Task: estimate the rev-vdW-DF2 result for Nb3 S2 Te4 [P3m1, No. 156].
Answer: cell volume V (Z = 1) 219.8 Å³ and volume per atom 24.43 Å³

Q: What does r2SCAN give for InCuHfSe3 [Cmcm]?
A: The conventional cell volume is 558.0 Å³ and the number of formula units Z is 4.

Task: estimate the r2SCAN result for Mg1 O6 Pd1 Te1 [P321, No. 150].
Answer: cell volume V 295.6 Å³ and number of formula units Z 3

Task: estimate the PET-OMat-S (machine-learned potential) result for Al1 As1.
Answer: unit cell volume (Z = 4) 188.4 Å³ and volume per atom 23.56 Å³

Task: estimate the PBEsol result for Zn3Hg3S4Se2 [P1].
Answer: cell volume V 277.4 Å³ and number of atoms in the cell 12

Q: What does HSE12s give for V2Fe [Cmcm]?
A: The volume of the unit cell (Z = 4) is 142.4 Å³.

Task: estimate the r2SCAN result for LiSbS2 [P4/mmm].
Answer: unit cell volume (Z = 1) 79.25 Å³

Q: What does r²SCAN+rVV10 give for Hf1 Ni2 P2 [P-3m1, No. 164]?
A: The unit cell volume (5 atoms) is 69.88 Å³.

Task: estimate the r2SCAN result for Ag1 Hf1 Pd1 [I4mm, No. 107].
Answer: conventional cell volume 105.0 Å³ and number of atoms in the cell 6

Task: estimate the r2SCAN result for ZrO2 [C2/m].
Answer: unit-cell volume (18 atoms) 268.2 Å³

Q: What does MACE-MPA-0 (machine-learned potential) give for Mo1 N2 Zr1 [P6₃/mmc, No. 194]?
A: The cell volume (Z = 2) is 89.13 Å³.

Task: estimate the SevenNet-l3i5 (machine-learned potential) result for M'-YTaO₄ [P2/c, No. 13].
Answer: volume of the conventional unit cell (Z = 2) 152.4 Å³

Task: estimate the r2SCAN result for Ca3YIn12 [P4/mmm].
Answer: cell volume 405.3 Å³ and number of formula units Z 1

Task: estimate the PBEsol result for In1 N2 Sc1 [P4/mmm, No. 123].
Answer: unit cell volume 47.51 Å³ and number of formula units Z 1

Q: What does r2SCAN give for Bi1 O8 Pa1 V2 [I-4m2, No. 119]?
A: The unit-cell volume (24 atoms) is 334.8 Å³.

Task: estimate the r2SCAN result for F6 Sr1 V1 [R-3m, No. 166].
Answer: volume of the unit cell (hexagonal axes) 303.6 Å³ and number of formula units Z 3

Q: What does r2SCAN give for P2 Zr1 [C2/m, No. 12]?
A: The cell volume is 215.5 Å³, the number of formula units Z is 4 and the volume per atom is 17.96 Å³.

Task: estimate the optB88-vdW result for Ir2 Ni1 Si2 [P-3m1, No. 164].
Answer: volume of the unit cell (Z = 1) 70.00 Å³

Q: What does r²SCAN+rVV10 give for Mo2S3Se [P21/m]?
A: The cell volume is 225.2 Å³ and the number of formula units Z is 2.

Task: estimate the r2SCAN result for C1 Ca1 O3 [P3₂21, No. 154].
Answer: cell volume V (15 atoms) 177.3 Å³

Q: What does PBEsol give for Be3 Mg1 S2 Te2 [R3m, No. 160]?
A: The volume of the unit cell (hexagonal axes, 24 atoms) is 483.7 Å³.

Task: estimate the HSE06 result for Cd3 S2 Se1 [Immm, No. 71].
Answer: unit-cell volume (12 atoms) 254.1 Å³

Q: What does PBEsol give for Ni2 Sb2 Sr1 Ti1 [R3m, No. 160]?
A: The volume of the unit cell (hexagonal axes, Z = 3) is 372.8 Å³.

Task: estimate the LDA result for As1 In2 S3 Sc1 [Cm, No. 8].
Answer: cell volume V (14 atoms) 372.4 Å³ and volume per atom 26.60 Å³